At the r2SCAN level, intermetallic Ni5Sn (Cmmm) shows a total magnetic moment of 2.07 μB per formula unit. According to r2SCAN, the strontium calcium oxide SrCa2O3 (P-3m1) has a total magnetic moment of 0.00 μB per formula unit. According to AK13, BaSrFeTaO6 (F-43m) (remark: not the ground state) has a total magnetic moment of 5.0 μB per formula unit. At the r2SCAN level, the cobalt aluminum germanide Co2AlGe2 (P-3m1) shows a total magnetic moment of 0.00 μB per formula unit. At the r²SCANh level, the radium titanium oxide RaTiO3 (R-3) shows a total magnetic moment of 0.00 μB per formula unit. According to PBEsol, NbSiB (Cmcm) has a total magnetic moment of 0.00 μB per formula unit. At the PBE level, the niobium chloride NbCl4 (Immm) shows a total magnetic moment of 0.00 μB per formula unit. According to r²SCAN+U, Sr2YMnO5 (P4/nmm) has a total magnetic moment of 0.00 μB per formula unit. According to r²SCAN+rVV10, the chromium titanium chloride CrTiCl5 (Immm) (remark: another spin order may be lower) has a total magnetic moment of 5.00 μB per formula unit. According to r²SCAN+rVV10, the barium nickel oxide BaNiO2 (Cmcm) has a total magnetic moment of 0.00 μB per formula unit. According to r2SCAN, Lu3GaN (Pm-3m) has a total magnetic moment of 0.00 μB per formula unit. According to r2SCAN, PbSeF6 (R-3) has a total magnetic moment of 0.00 μB per formula unit. According to r²SCAN+rVV10, RbK5O2Cl2 (Amm2) has a total magnetic moment of 0.00 μB per formula unit. According to rev-vdW-DF2, MoPt2Se3Te3 (Cm) (remark: another spin order may be lower) has a total magnetic moment of 1.00 μB per formula unit. At the r2SCAN level, rutile TaO2 (P42/mnm) shows a total magnetic moment of 0.00 μB per formula unit. At the r²SCAN+rVV10 level, GeSb4S8 (F-43m) shows a total magnetic moment of 0.00 μB per formula unit.